NiAuBi3 in P2_1/m, #11 was studied in HISS, where its unit-cell volume (10 atoms) equals 245.5 Å³.

ReOs3B4 in P-6m2 was studied in r2SCAN, where its unit-cell volume (8 atoms) equals 82.88 Å³.